Simulation summary

crystal, space group, theory, calculated minimum direct energy gap [eV]
LiFeBO3, C2/c, r²SCAN+U, 3.20